Computed values

ordered GaSb0.75P0.25 (P-43m, No. 215)
functional: DFT-PBE
volume of the unit cell (8 atoms): 220.0 Å³
volume per atom: 27.50 Å³

Ta2Pt4Ni3 (C2/m, No. 12)
functional: DFT-PBEsol
unit cell volume: 249.9 Å³
number of atoms in the cell: 18
volume per atom: 13.88 Å³

Y6Zn3SiGe2 (C2/m, No. 12)
functional: PET-OMat-S (machine-learned potential)
unit cell volume (24 atoms): 536.4 Å³

orthorhombic bismuth vanadate
functional: r2SCAN+D3(BJ)
unit-cell volume: 314.9 Å³
number of formula units Z: 4
volume per atom: 13.12 Å³

GaBP2 (P3m1, No. 156)
functional: PBE+D3(BJ)
unit cell volume (4 atoms): 63.27 Å³

Cs8Au3 (Pm-3m)
functional: DFT-r2SCAN
unit cell volume: 684.1 Å³
number of formula units Z: 1

InAlS3 (R3m)
functional: PET-OMat-S+D3(BJ) (machine-learned potential)
unit cell volume (hexagonal axes): 323.7 Å³
number of formula units Z: 3

Zr4NbC4 (I4/m)
functional: vdW-DF-C09
unit cell volume (Z = 2): 248.4 Å³
volume per atom: 13.80 Å³

EuBeSiS4 (I222, No. 23)
functional: r2SCAN+rVV10
volume of the conventional unit cell: 291.5 Å³
number of atoms in the cell: 14
volume per atom: 20.82 Å³

AuZn5 (Cmmm, No. 65)
functional: DFT-r2SCAN
volume of the conventional unit cell: 176.0 Å³
number of formula units Z: 2
volume per atom: 14.66 Å³

Cd2Sn2AsP3 (C2, No. 5)
functional: r2SCAN+rVV10
volume of the unit cell: 413.8 Å³
number of atoms in the cell: 16

BaCo2In9 (P6/mmm)
functional: DFT-r2SCAN
unit cell volume (12 atoms): 281.9 Å³